First-principles data

We ran r2SCAN+U+rVV10 on Cs3CoCl7 in P21/c and found that its elastic constant (C11) is 37.7 GPa, its elastic constant (C12) is 13.1 GPa, its elastic constant (C13) is 10.2 GPa, its elastic constant (C22) is 27.6 GPa, its elastic constant (C23) is 18.7 GPa and its elastic constant (C33) is 25.7 GPa.